First-principles data

| formula | symmetry | functional | result |
|---|---|---|---|
| Na3ScP2O8 | C2/m | PBEsol | softest optical mode frequency at q = 0 (negative if unstable) 65.42 cm^-1; average ε_∞ 2.889; polarization-averaged long-wavelength refractive index 1.700 |
| MoAuZn | P4mm | PBEsol | softest optical mode frequency at q = 0 (negative if unstable) 57.86 cm^-1 |
| V2Ru3Ir3 | P-6m2 | PET-MAD-S 1.6 (machine-learned potential) | softest optical mode frequency at q = 0 (negative if unstable) 74.98 cm^-1 |
| InB3N4 | Pm | PBEsol | softest optical mode frequency at q = 0 (negative if unstable) 136.9 cm^-1 |